Calculated properties

[MACE-MPA-0 (machine-learned potential)] W2ReO9 (#164): cell volume V = 169.5 Å³, number of formula units Z = 1, volume per atom = 14.12 Å³
[DFT-r2SCAN] ZnGa3 (P42/mnm): cell volume V = 306.2 Å³, number of atoms in the cell = 16
[DFT-r2SCAN] delafossite AgAlO2 (R-3m): cell volume V (hexagonal axes) = 132.1 Å³, number of formula units Z = 3, volume per atom = 11.01 Å³
[DFT-PBEsol] calcium molybdenum oxide (CaMoO4) (#125): cell volume V = 151.3 Å³, number of formula units Z = 2
[DFT-r2SCAN] Pt3Ir3Zr2 (#99): cell volume V = 253.4 Å³, number of formula units Z = 2
[DFT-r2SCAN] Cs2Cd2SbBi (P4mm): cell volume V = 229.3 Å³, number of formula units Z = 1
[DFT-PBEsol] SnPbLa2O6 (#148): cell volume V (hexagonal axes) = 476.2 Å³, number of atoms in the cell = 30
[r2SCAN+rVV10] chalcopyrite zinc germanium diarsenide: cell volume V = 356.3 Å³, number of formula units Z = 4, volume per atom = 22.27 Å³
[r2SCAN+rVV10] WIn2O4 (#5): cell volume V (28 atoms) = 521.6 Å³
[r2SCAN+rVV10] Ta9P (P4/nmm): cell volume V (Z = 2) = 348.8 Å³, volume per atom = 17.44 Å³
[DFT-r2SCAN] MgSnO3 (R3c): cell volume V (hexagonal axes) = 333.6 Å³, number of atoms in the cell = 30
[r2SCAN+rVV10] alpha-trilithium nitride: cell volume V (Z = 1) = 43.32 Å³
[DFT-r2SCAN] AlCoFe4 (#123): cell volume V = 71.28 Å³, number of atoms in the cell = 6
[MACE-MPA-0 (machine-learned potential)] AlScSe2Te (#44): cell volume V (Z = 2) = 261.1 Å³, volume per atom = 26.11 Å³
[DFT-PBEsol] Sc6GaN7 (Immm): cell volume V = 307.2 Å³, number of formula units Z = 2
[rVV10] ReVWMoS8 (#8): cell volume V (24 atoms) = 436.8 Å³, volume per atom = 18.20 Å³
[DFT-PBEsol] La3NPBi (#11): cell volume V = 357.2 Å³, number of formula units Z = 2, volume per atom = 29.76 Å³
[DFT-r2SCAN] PdRh3Fe4 (#229): cell volume V (Z = 2) = 217.3 Å³
[MS-PBEl] SnGe3O8 (Immm): cell volume V (24 atoms) = 247.3 Å³
[DFT-HSE06] CaBaSe2 (#166): cell volume V (hexagonal axes) = 373.3 Å³, number of formula units Z = 3
[MACE-MPA-0 (machine-learned potential)] PbAl2Fe3 (#187): cell volume V (Z = 1) = 101.3 Å³
[DFT-r2SCAN] C-type praseodymium sesquioxide: cell volume V (80 atoms) = 1429 Å³
[HSE06+D3] Th2BiRbS6 (#12): cell volume V = 614.8 Å³, number of formula units Z = 2, volume per atom = 30.74 Å³
[rev-vdW-DF2] SrTe2 (#140): cell volume V (12 atoms) = 411.5 Å³